HSE run on cubic Zn3PtBa [Pm-3m] finished: conventional cell volume = 119.0 Å³, number of formula units Z = 1, volume per atom = 23.80 Å³